{"compound": "Mg(ClO3)2·6H2O", "space_group": "P21/c", "method": "r²SCAN+rVV10", "E_hull [meV atom⁻¹]": 43, "crystal binding energy relative to isolated atoms [eV per atom]": 3.43, "volumetric mass density [g/cc]": 1.85, "experiment": "Mg(ClO3)2(H2O)6 (phase not stated): density = 1.8 g/cm³ (298 K)"}
{"compound": "Ag2MnSnTe4", "space_group": "I-42m", "method": "r²SCAN+rVV10", "energy lowering from the most stable collinear to a spiral spin structure [meV per magnetic atom]": 0.2}